{"formula": "Co2Mg3", "sg": "P-3m1, trigonal", "xc": "DFT (PBEsol)", "unit-cell volume [Å³]": 83.77, "number of atoms in the cell": 5}
{"formula": "Ga2AlB3", "sg": "P-1, triclinic", "xc": "DFT (r2SCAN)", "unit-cell volume [Å³]": 857.5, "number of atoms in the cell": 72}
{"formula": "Ca4BiS2I", "sg": "I4/mmm, tetragonal", "xc": "vdW-DF-cx", "volume of the conventional unit cell [Å³]": 448.3, "number of atoms in the cell": 16}
{"formula": "SrGe", "sg": "P212121", "xc": "DFT (r2SCAN)", "volume of the unit cell [Å³]": 457.4, "number of atoms in the cell": 16}
{"formula": "Ga4PSb3", "sg": "Pmm2", "xc": "DFT (PBEsol)", "volume of the unit cell [Å³]": 210.8, "number of formula units Z": 1}
{"formula": "Li2CuO2", "sg": "Immm, orthorhombic", "xc": "DFT (PBE)", "cell volume (Z = 2) [Å³]": 100.8}
{"formula": "Cs2AgPbF6", "sg": "Fm-3m, cubic", "xc": "TM", "cell volume (Z = 4) [Å³]": 773.3}
{"formula": "SnSb2Se3S", "sg": "R3m, rhombohedral", "xc": "r2SCAN+rVV10", "unit cell volume (hexagonal axes, 21 atoms) [Å³]": 552.3, "volume per atom [Å³]": 26.30}